First-principles data

r2SCAN gives ZrIr3Al2 (space group P4/mmm) an energy above hull of 10 meV/atom, a cohesive energy of 6.73 eV/atom, a states at Fermi level of 0.27 per eV per atom, an unenhanced Sommerfeld coefficient of 3.90 mJ/(mol K²), a density of 13.5 g/cm³ and a formation energy with spin-orbit coupling of -0.998 eV/atom.

PBEsol+DMFT predicts that CuGaW2O6 (space group R3, #146) (+1.6% (0001) biaxial strain, out-of-plane dimension fixed) has an electronic heat capacity coefficient γ of 14.01 mJ/(mol K²).